Computed values

| crystal | symmetry | system | measured | theory | remark | result |
|---|---|---|---|---|---|---|
| YSnSi | Cmcm | - | - | DFT (r2SCAN) | - | unscreened Drude plasma energy 5.25 eV; minimum unscreened plasma energy over polarizations 3.20 eV; lowest plasmon frequency 14.59 eV; solar absorptance at zero transmittance 41 %; visible light transmittance of a 10 nm film 27 %; bandwidth of hyperbolic dispersion 0.00 eV |
| orthorhombic magnesium orthosilicate (Mg2SiO4) | Fddd, No. 70 | (001) surface plane, 10.8 Å film | bulk Mg2SiO4 (forsterite, Pnma): optical gap 7.5 eV (single crystal, onset of absorption, possibly excitonic, band gap may be higher, optical transmission) | HISS | - | calculated E_gap 6.00 eV |
| rhombohedral Ga3CuPt2 | R-3c, No. 167 | - | - | DFT (r2SCAN) | - | abs(C_Q) for Ga 30.9 MHz; highest-frequency Ga NQR line 15.5 MHz |
| RbAsO2 | Pbcm | - | - | r2SCAN shifted to the HSE06 gap | - | threshold energy for direct absorption of 1 per micrometer 5.34 eV; calculated absorption onset relative to the band gap 0.16 eV; threshold energy for direct absorption of 10 per micrometer 5.42 eV; 589 nm absorption coefficient due to k-conserving transitions 0.00 per μm; photovoltaic efficiency limit of a 0.5 μm film from direct optical transitions 0.0 % |
| hexagonal Tb3WO9B | P63, No. 173 | O vacancy defect (Vac_{O}), site 6c at 0.2 0.73 0.67 | - | r2SCAN with HSE06 band edges | further charges may be stable | unpaired-electron count n_unp at a net charge of +2 0.00; unpaired-electron count n_unp at a net charge of +1 1; unpaired-electron count n_unp at a net charge of 0 0.00 |
| La3Zn2Ge4 | C2/m | - | - | DFT (r2SCAN) | - | unscreened Drude plasma energy 2.45 eV; minimum unscreened plasma energy over polarizations 1.92 eV; lowest plasmon frequency 13.74 eV; solar absorptance at zero transmittance 47 %; visible light transmittance of a 10 nm film 22 %; bandwidth of hyperbolic dispersion 0.00 eV |
| orthorhombic Cr10SrO15 | Cmce, No. 64 | - | - | hybrid DFT (HSE06) | - | calculated E_g (direct) 0.89 eV |
| monoclinic thulium oxyorthosilicate (Tm2SiO5) | P21/c, No. 14 | - | - | DFT (r2SCAN) | - | stiffness coefficient c11 240 GPa; stiffness coefficient c12 126 GPa; stiffness coefficient c13 36.6 GPa; stiffness coefficient c22 297 GPa; stiffness coefficient c23 113 GPa; stiffness coefficient c33 223 GPa |
| orthorhombic RhCu2F6 | Pnnm, No. 58 | at 300 K | - | DFT (r2SCAN) | - | phonon frequency at which cumulative κ_lat reaches 50% of the total 47 1/cm; phonon frequency at which cumulative κ_lat reaches 90% of the total 116 1/cm |
| trigonal V2Zn2BaO8 | P-3, No. 147 | - | - | DFT (r2SCAN) | - | highest LO frequency of the IR-active modes 1053 1/cm |
| monoclinic IrOs2W(001) slab | P2/m, No. 10 | slab: large | - | RPBE | - | energy of nitrogen adsorption with the revised Perdew–Burke–Ernzerhof (RPBE) functional -1.02 eV; energy of oxygen adsorption with the revised Perdew–Burke–Ernzerhof (RPBE) functional -0.28 eV; RPBE adsorption energy difference E_ads(N) − E_ads(O) -0.74 eV |
| monoclinic aluminum sulfide (Al2S3) | Cc, No. 9 | - | - | DFT (r2SCAN) | - | maximum phonon frequency 559 1/cm; frequency of the highest longitudinal optical (LO) mode at the Γ point 559 1/cm; phonon band center 285 1/cm; T_D derived from the average phonon frequency 547 K; largest gap in the vibrational density of states (VDOS) 24 1/cm; phonon zero-point energy E_ZP 53.1 meV atom⁻¹ |
| rhombohedral Cu3K3As2 | R-3m, No. 166 | free carriers (electrons) | - | HSE06 + spin-orbit coupling | - | thermopower S with 1e+18 carriers/cm³ at 300 K -509 μV K⁻¹; thermopower S with 1e+19 carriers/cm³ at 300 K -313 μV K⁻¹; thermopower S with 1e+20 carriers/cm³ at 300 K -141 μV K⁻¹; thermopower S with 1e+21 carriers/cm³ at 300 K -44 μV K⁻¹ |
| trigonal ZnSnSSe | P3m1, No. 156 | +2% biaxial strain in the (0001) plane | - | r2SCAN+rVV10 | - | hole eff. mass (directional harmonic avg.) 0.397 m0; strain energy E_s 6.922 meV atom⁻¹; average of the two in-plane principal stresses (tension taken as positive) 2.138 GPa |
| hexagonal Zr2S | P63/mmc, No. 194 | at 10 GPa | - | DFT (r2SCAN) | - | calculated E_gap 0.00 eV |
| tetragonal GaZn3Cu4La2 | P-4m2, No. 115 | - | - | DFT (r2SCAN) | - | number of electrons in occupied 5d states per La atom 2.5; La 5d-band center vs. E_F (occupied states) -2.27 eV; number of electrons in occupied 4f states per La atom 0.2; La 4f-band center vs. E_F (occupied states) -1.71 eV; number of electrons in occupied 3d states per Cu atom 9.7; Cu 3d-band center vs. E_F (occupied states) -3.20 eV |